Sr2ZnP2 (Cmc21), at 300 K
functional: r2SCAN+rVV10
phonon frequency below which 50% of the heat is carried for a grain size of 100 nm: 67 cm⁻¹
phonon frequency below which 90% of the heat is carried for a grain size of 100 nm: 162 cm⁻¹

orthorhombic CdIn<sub>2</sub>Br<sub>4</sub> (Pbam, #55)
functional: r2SCAN+rVV10 shifted to the HSE06 gap
calculated onset–gap separation (E<sub>onset</sub> − E<sub>gap</sub>): 0.15 eV
energy at which direct absorption first reaches 10 per micrometre: 3.57 eV
α<sub>direct</sub> at λ = 589 nm: 0.00 per μm
ideal solar conversion efficiency of a 0.5 micron thick PV cell without phonon-assisted absorption: 9.3 %

La14AlSn (P4/mmm), neutral La vacancy (site 2 of 5), 32-atom cell, from the pure elements
functional: SevenNet-l3i5 (machine-learned potential)
formation enthalpy: 0.46 eV

monoclinic Ge<sub>2</sub>MoO<sub>6</sub> (C2/c, #15)
functional: r2SCAN+U+rVV10
shear elastic modulus: 49 GPa
modulus of elasticity: 122 GPa

Pb3Sn3SeS5 (Cm), -0.75% biaxial strain in the (100) plane
functional: PBEsol
softest optical mode frequency at q = 0 (negative if unstable): 45.40 cm⁻¹

Er3Pd2CuIn3 (P-62m)
functional: isotropic Eliashberg theory in r2SCAN
superconducting critical temperature T<sub>c</sub> (isotropic Migdal–Eliashberg, r2SCAN, with any spin–orbit coupling correction): 0.5 K

monoclinic GaB<sub>3</sub>Sb<sub>2</sub>As<sub>2</sub> (Cm, #8), uniaxial [010] strain of -2%
functional: r2SCAN
remark: doubtful: differences from other cells or methods may come from unequal k-meshes, smearings or other settings
softest optical mode frequency at q = 0 (negative if unstable): 41.33 cm⁻¹

FrRb2Ag3As2 (R-3m)
functional: PET-MAD-S 1.6 (machine-learned potential)
bulk modulus B<sub>0</sub>: 23 GPa

monoclinic C<sub>12</sub>H<sub>18</sub>N<sub>2</sub>O<sub>4</sub> (P2<sub>1</sub>, #4)
functional: r2SCAN+rVV10
cell volume per atom: 8.1 A^3/atom

CaCuAs (P63/mmc), As vacancy, in the growth that favours it most
functional: r2SCAN with HSE06 band edges
remark: further charges may be stable
formation energy (charge +1, Fermi level at VBM): 2.52 eV
formation energy (charge 0, Fermi level at VBM): 3.01 eV

orthorhombic ordered Sr<sub>0.5</sub>Ca<sub>0.5</sub>Co<sub>2</sub>Ge<sub>2</sub> (Cmmm, #65)
functional: PET-OMat-S (machine-learned potential)
ΔH<sub>f</sub>: -0.44 eV per atom

monoclinic CsU<sub>2</sub>(PO<sub>4</sub>)<sub>3</sub> (P2<sub>1</sub>/c, #14)
functional: r2SCAN+U
formation energy relative to the convex hull: 0.0 meV atom⁻¹
calculated density: 4.86 g/cm3

orthorhombic HfTa<sub>4</sub>Nb<sub>2</sub> (Ama2, #40)
functional: r2SCAN
intensity reflection coefficient at 450 nm: 58 %
intensity reflection coefficient at 550 nm: 63 %
intensity reflection coefficient at 633 nm: 66 %
intensity reflection coefficient at 650 nm: 66 %

hexagonal SrCuZn (P-6m2, #187)
functional: r2SCAN
abs(C<sub>Q</sub>) for Cu: 19.9 MHz
highest Cu NQR frequency: 9.94 MHz
V<sub>zz</sub> at the Zn nucleus: 5.85 ×10²¹ V/m²
asymmetry parameter of the electric field gradient at Zn: 0.00
abs(C<sub>Q</sub>) for Zn: 17.3 MHz
highest Zn NQR frequency: 5.18 MHz

monoclinic Cu(HSeO<sub>3</sub>)<sub>2</sub>·2H<sub>2</sub>O (P2<sub>1</sub>/c, #14)
functional: r2SCAN+U+rVV10
average copper spin moment with its induced spin polarisation included: 1 μ_B

rhombohedral NaNCO (R3m, #160)
functional: PBEsol
CBM effective mass: 0.65 m0